## 3R-CuAlO$_2$, temperature: 300, grain: 20
PBEsol results
κ$_L$ along the c axis at 300 K from the phonon BTE with PBEsol: 69.85 W/mK
experiment: thermal conductivity 3.5 W/(m K) (delafossite, 298 K)